According to phonons alone in PBEsol, with the spins held in order, at 300 K, Mn2Fe3Co4 in I4/mmm, tetragonal has a phonon-limited electrical resistivity at 300 K of 22.63 μΩ cm and a phonon-limited electron mean free path at 300 K of 10.5 nm.
At the phonons alone in r²SCAN, at 300 K level, Nb5TcNi2B6 in Amm2, orthorhombic (spin-orbit: if heavy) shows a phonon-limited electrical resistivity at 300 K of 32.49 μΩ cm and a r2SCAN electron mean free path at 300 K, including any spin-orbit correction of 5.9 nm.